Simulation summary

zinc-blende MgSe | PBEsol | volume of the unit cell 209.2 Å³ | number of atoms in the cell 8
Pu4Sb3P (space group Pm-3m, No. 221) | PET-OMat-S (machine-learned potential) | volume of the unit cell 230.2 Å³ | number of formula units Z 1